Crystal & Symmetry & Method & Result \\
\hline
tetragonal Sc₂LiNaSe₄ & I4̄ & DFT-LDA & conventional cell volume 429.7 Å³; number of atoms in the cell 16 \\
monoclinic BiSc₂S₄ & C2/m & r2SCAN meta-GGA & volume of the unit cell (14 atoms) 340.4 Å³ \\
Y2MgPd2 & P4/mbm & DFT (PBEsol) & cell volume (Z = 2) 216.0 Å³ \\
rhombohedral Ni₃Ge₄ & R3̄m & MACE-MPA-0 (machine-learned potential) & unit cell volume (hexagonal axes, 21 atoms) 312.8 Å³; volume per atom 14.90 Å³ \\
orthorhombic Al₂CuPN₄ & Pmn2₁ & r2SCAN meta-GGA & volume of the unit cell 160.5 Å³; number of formula units Z 2 \\
hexagonal Eu₂SrCl₆ & P6̄2m & r2SCAN meta-GGA & unit cell volume (Z = 1) 226.1 Å³ \\
tetragonal AlCd₂AgO₄ & I4̄2m & mBEEF & volume of the unit cell (Z = 2) 235.3 Å³ \\
monoclinic CdAg₂SiTeSe₃ & Cm & r2SCANh & cell volume V 431.8 Å³; number of formula units Z 2 \\
BaPb2HfO6 & R3 & HSE06 hybrid DFT & unit cell volume (hexagonal axes, Z = 3) 446.4 Å³ \\
chalcopyrite BeCN₂ & I4̄2d & HSEsol & conventional cell volume 95.20 Å³; number of atoms in the cell 16 \\
MoWN4 & Pmm2 & B1WC & unit cell volume 55.65 Å³; number of formula units Z 1 \\
orthorhombic Rh₆Mg₅Sc & Cmmm & r2SCAN meta-GGA & unit cell volume (Z = 2) 360.5 Å³ \\
Sc2C3N6 & C2/m & MACE-MPA-0 (machine-learned potential) & cell volume 252.8 Å³; number of formula units Z 2 \\
trigonal Al₃GaAs₄ & P3m1 & HSE06+D3 & unit-cell volume 176.9 Å³; number of formula units Z 1; volume per atom 22.11 Å³ \\
orthorhombic CuBaO₂ & Cmcm & DFT (PBEsol) & unit cell volume (Z = 4) 259.7 Å³ \\
trigonal GaSrSiH & P3m1 & DFT (PBEsol) & volume of the conventional unit cell (4 atoms) 72.34 Å³; volume per atom 18.08 Å³ \\
monoclinic As₂S₃ & P2₁/m & DFT-LDA & conventional cell volume (10 atoms) 208.8 Å³ \\
zinc-blende BiGa & - & DFT (PBEsol) & cell volume 254.0 Å³; number of formula units Z 4; volume per atom 31.75 Å³ \\
15R-SiC & - & PBE+D3(BJ) & conventional cell volume (hexagonal axes, Z = 15) 307.5 Å³ \\
LuCuOTe & P4/nmm & vdW-DF2 & unit-cell volume 160.3 Å³; number of formula units Z 2 \\
Sc2Rh5GaB2 & P4/mbm & r2SCAN meta-GGA & unit cell volume (Z = 2) 262.2 Å³ \\
hexagonal InZr₄MgC₂ & P6̄m2 & r2SCAN+rVV10 & unit-cell volume 149.2 Å³; number of formula units Z 1 \\
rhombohedral B₂SeS & R3m & r2SCAN meta-GGA & unit cell volume (hexagonal axes) 189.2 Å³; number of formula units Z 3 \\
trigonal TiCuNaF₆ & P312 & HSE06 hybrid DFT & cell volume 113.9 Å³; number of formula units Z 1 \\
In3GaSe4 & Pm & r2SCAN+D3(BJ) & unit cell volume 225.4 Å³; number of atoms in the cell 8 \\
orthorhombic PdMnCs₂Cl₆ & Cmcm & r2SCAN+U+rVV10 & unit cell volume (40 atoms) 1027 Å³; volume per atom 25.68 Å³ \\
Ti3InS6 & R-3 & r2SCAN meta-GGA & unit cell volume (hexagonal axes, 30 atoms) 697.6 Å³ \\
half-Heusler SnAuMg & - & DFT (PBEsol) & volume of the conventional unit cell 264.3 Å³; number of atoms in the cell 12 \\
cubic SnNiRhSc & F4̄3m & DFT (PBEsol) & unit cell volume (Z = 4) 249.2 Å³; volume per atom 15.58 Å³ \\
α-P₄S₃ & - & optB88-vdW & unit cell volume (Z = 8) 1382 Å³ \\
rock-salt ScN & - & r2SCAN meta-GGA & unit cell volume (Z = 4) 91.00 Å³; volume per atom 11.38 Å³ \\
tetragonal Zn₄Ag₄Pd & I4/mmm & HISS & volume of the unit cell (18 atoms) 284.9 Å³ \\